DFT results

| Formula | Space group | Functional | Remark | Result |
|---|---|---|---|---|
| Co2AuSi2 | P4/mbm, #127 | MACE-MPA-0 (machine-learned potential) | - | volume of the conventional unit cell 123.7 Å³; number of formula units Z 2 |
| ordered Hf0.25Ti0.75O2 | P2, #3 | PET-OMAD-S (machine-learned potential) | - | conventional cell volume (12 atoms) 127.1 Å³ |
| Pb2CaMoO6 | C2/m | HSE06 hybrid DFT | - | volume of the unit cell (20 atoms) 283.7 Å³ |
| TiTaWMo | Pm, #6 | r2SCAN+rVV10 | - | unit cell volume 65.35 Å³; number of atoms in the cell 4; volume per atom 16.34 Å³ |
| KLi2Ni2N2 | Cmmm, #65 | r2SCAN+rVV10 | - | volume of the unit cell 198.1 Å³; number of formula units Z 2 |
| FeGaGe2 | P-3m1 | r2SCAN meta-GGA | - | cell volume (80 atoms) 1498 Å³ |
| ZrN | P63/mmc | r2SCAN meta-GGA | - | volume of the conventional unit cell 144.8 Å³; number of atoms in the cell 12 |
| chromium sesquisulfide | Immm, #71 | r2SCAN+rVV10 | - | volume of the conventional unit cell (Z = 2) 175.8 Å³ |
| NiPSe4 | C2/m, #12 | r2SCAN+rVV10 | - | volume of the unit cell 242.4 Å³; number of atoms in the cell 12 |
| Na2TlGaSe6 | Cm, #8 | HISS | - | unit cell volume 548.8 Å³; number of atoms in the cell 20 |
| CdHgZn2Te4 | Pm, #6 | PET-MAD-S 1.6 (machine-learned potential) | - | cell volume V 254.6 Å³; number of formula units Z 1; volume per atom 31.83 Å³ |
| CoNiCu2 | P3m1, #156 | PET-OMat-S (machine-learned potential) | - | cell volume V (4 atoms) 45.21 Å³ |
| Ba3Mg2Bi4 | C2/m, #12 | r2SCAN+rVV10 | - | volume of the unit cell 664.2 Å³; number of atoms in the cell 18 |
| Y2PbTe4 | C2/m, #12 | DFT (PBEsol) | - | conventional cell volume (14 atoms) 491.5 Å³ |
| WMoB | P3m1, #156 | DFT-LDA | - | unit cell volume (Z = 1) 37.26 Å³ |
| chromium | Im-3m, #229 | r2SCAN meta-GGA | doubtful | cell volume V (2 atoms) 22.42 Å³; volume per atom 11.21 Å³ |
| Ge2Sc2S2Te3 | Cm, #8 | r2SCAN meta-GGA | - | conventional cell volume (Z = 2) 474.3 Å³ |
| AlSn3C3N | Pm, #6 | r2SCAN meta-GGA | - | unit cell volume (8 atoms) 117.9 Å³ |
| Ti3VFe8 | R3m, #160 | r2SCAN meta-GGA | - | unit-cell volume (hexagonal axes, 36 atoms) 472.0 Å³ |
| niobium monocarbide | P63/mmc, #194 | HISS | - | unit cell volume (Z = 6) 131.1 Å³ |
| B19 WIr | - | DFT (PBEsol) | - | volume of the conventional unit cell (4 atoms) 58.85 Å³; volume per atom 14.71 Å³ |
| Hf3Rh2Cu | P4/mmm, #123 | DFT (PBEsol) | - | cell volume V (6 atoms) 100.3 Å³; volume per atom 16.72 Å³ |
| Tl3Zn2MnF9 | P-3m1, #164 | r2SCAN+U | - | cell volume (15 atoms) 216.2 Å³; volume per atom 14.41 Å³ |
| TiAuAl | P63/mmc, #194 | PET-OMAD-S (machine-learned potential) | - | cell volume (6 atoms) 95.45 Å³; volume per atom 15.91 Å³ |
| MnS | P63/mmc | DFT (PBEsol) | doubtful | cell volume V 55.12 Å³; number of formula units Z 2 |
| Li4Mn3In3O12 | F222, #22 | PBE+U | - | cell volume (88 atoms) 1006 Å³; volume per atom 11.43 Å³ |
| RbLa2Ti2NbO10 | P4mm, #99 | r2SCAN meta-GGA | - | unit-cell volume (16 atoms) 227.0 Å³; volume per atom 14.19 Å³ |
| Al3InGa2As6 | P1, #1 | PET-OMat-S+D3(BJ) (machine-learned potential) | - | unit cell volume 284.3 Å³; number of atoms in the cell 12 |
| Nb2N3 | Pnma, #62 | r2SCAN meta-GGA | - | unit cell volume (20 atoms) 199.8 Å³ |
| In4N3P | Cm, #8 | DFT-LDA | - | cell volume 273.2 Å³; number of atoms in the cell 16; volume per atom 17.08 Å³ |
| In4GaN5 | R-3m, #166 | PET-MAD-S 1.6 (machine-learned potential) | - | cell volume V (hexagonal axes) 358.5 Å³; number of formula units Z 3 |
| Fr3Fe2Cl8 | C2/m | r2SCAN+U+rVV10 | - | volume of the conventional unit cell (Z = 2) 864.5 Å³ |